First-principles data

## monazite NdPO4
DFT-r2SCAN results
maximum polar-mode LO frequency ωLO: 1176 cm⁻¹